Computed values

InSc$_3$B$_4$ (P$\bar{6}$m2) | r²SCAN | compression modulus: 134 GPa
LuLiC$_2$O$_6$ (R$\bar{3}$) | rMS-RPBEl | E$_{form}$: -2.0 eV/atom